We ran r2SCAN+rVV10 on HgCu2I4 [P-42m] and found that its ΔE(VB1–VB2) is 0.00 eV.
We ran DFT (r2SCAN) on BaPr2ZnS5 [I4/mcm] and found that its ΔE(VB1–VB2) is 0.39 eV.
We ran DFT (r2SCAN) on Pt3Zn2O8 [C2/m] and found that its ΔE(VB1–VB2) is 0.27 eV.
When PtP2O6 [Pmna] is calculated with DFT (r2SCAN), the ΔE(VB1–VB2) is 0.00 eV.
When Y3LiSiS7 [P63] is calculated with DFT (r2SCAN), the ΔE(VB1–VB2) is 0.00 eV.
When TaScO4 [C2/c] is calculated with DFT (r2SCAN), the ΔE(VB1–VB2) is 0.15 eV.
We ran r2SCAN+rVV10 on Rb2B2Se7 [C2/c] and found that its ΔE(VB1–VB2) is 0.08 eV.
When C14H28Al4B2Br14N4 [P-1] is calculated with r2SCAN+rVV10, the ΔE(VB1–VB2) is 0.24 eV.
When ZrAgLiSe3 [P21/m] is calculated with DFT (r2SCAN), the ΔE(VB1–VB2) is 0.02 eV.
When BaTeO3 [Pnma] is calculated with DFT (r2SCAN), the ΔE(VB1–VB2) is 0.00 eV.
We ran DFT (r2SCAN) on HfY3Li3Se8 [R-3m] and found that its ΔE(VB1–VB2) is 0.00 eV.
When AuBa8Sb5 [I-4] is calculated with r2SCAN+rVV10, the ΔE(VB1–VB2) is 0.01 eV.
We ran DFT (r2SCAN) on TaLaSr2O6 [P21/c] and found that its ΔE(VB1–VB2) is 0.00 eV.
We ran DFT (r2SCAN) on Ag5Li3F8 [R-3m] and found that its ΔE(VB1–VB2) is 0.00 eV.
We ran DFT (r2SCAN) on TlNaK2F6 [Fm-3m] and found that its ΔE(VB1–VB2) is 0.00 eV.
We ran DFT (r2SCAN) on VCa2O4Cl [Pbcm] and found that its ΔE(VB1–VB2) is 0.00 eV.
When IrPTe [Pbca] is calculated with DFT (r2SCAN), the ΔE(VB1–VB2) is 0.00 eV.
We ran r2SCAN+rVV10 on C13H10Br2N2 [C2/c] and found that its ΔE(VB1–VB2) is 0.00 eV.
When RbP7 [Pbcm] is calculated with r2SCAN+rVV10, the ΔE(VB1–VB2) is 0.19 eV.
We ran DFT (r2SCAN) on CdTiTeO6 [P-31c] and found that its ΔE(VB1–VB2) is 0.14 eV.
We ran r2SCAN+rVV10 on C17H12FNO3 [P21] and found that its ΔE(VB1–VB2) is 0.00 eV.
When Hg2BaK2Se4 [C2/m] is calculated with r2SCAN+rVV10, the ΔE(VB1–VB2) is 0.09 eV.
When C7H7N5O3 [P-1] is calculated with r2SCAN+rVV10, the ΔE(VB1–VB2) is 0.24 eV.
When ScRbAs2O7 [P21/c] is calculated with DFT (r2SCAN), the ΔE(VB1–VB2) is 0.00 eV.